DFT results

r2SCAN+rVV10 with HSE06 band edges gives tetragonal Zr<sub>3</sub>Si(100) on top of orthorhombic Sb<sub>2</sub>S<sub>3</sub>(100) (remark: this method failed a lab check: a barrier's change between two metals on one substrate) an electron barrier height of 0.69 eV and a hole barrier height of 1.10 eV.

DFT (r2SCAN) predicts that the Sr-Sn compound Sr<sub>5</sub>Sn<sub>2</sub> (C2/c) has a density of states at the Fermi level of 0.30 per eV per atom.

DFT (r2SCAN) predicts that BiSbO4 (P21/c) has a mean net atomic charge of Bi from Bader analysis of 2.05 e, a mean net atomic charge of Sb from Bader analysis of 3.06 e and a mean net atomic charge of O from Bader analysis of -1.28 e.

DFT (r2SCAN) predicts that Sc2CoNi (Fm-3m) has a net magnetization of 0.27 Bohr magnetons per atom.

hybrid DFT (HSE06) gives Al<sub>10</sub>Ge<sub>2</sub>O<sub>19</sub> (Pm) a calculated band gap E<sub>g</sub> of 4.34 eV.

r2SCAN+rVV10 predicts that sodium silver chloride (NaAg<sub>3</sub>Cl<sub>4</sub>) (I-42m) has an electron effective mass in the ab plane of 0.30 m_0 and a c-axis electron effective mass of 0.41 m_0.

r2SCAN+rVV10 predicts that amorphous Ge<sub>29</sub>Sb<sub>20</sub>Se<sub>51</sub> (remark: a learned potential made the glass; this method failed its lab check; its conductivities tend to be low) has an Allen-Feldman thermal conductivity at 600 K of 0.165 W/(m K).

HISS predicts that Mg on the Sr site (MgSr) in strontium platinum palladium arsenide (SrPtPd<sub>2</sub>As) (C2/m) (1 in 6) has a DOS within ~0.4 eV of E<sub>F</sub> of 0.339 states/eV per atom.